First-principles data

formula & space group & functional & hole effective mass parallel to the layers [m_e] & hole density-of-states effective mass [m_e] & valence-band effective DOS at 300 K [cm^-3] & E(VB) − E(VB−1) in the spin channel of the valence-band maximum [eV] & E$_{VBM}$ − E$_{VBM}$(opposite spin) [eV] \\
\hline
Tl$_2$Co$_3$F$_8$ & C2/m & r²SCAN+U+rVV10 & 5.2 & 2.6 & 1.1e+20 & 0.16 & 0.65 \\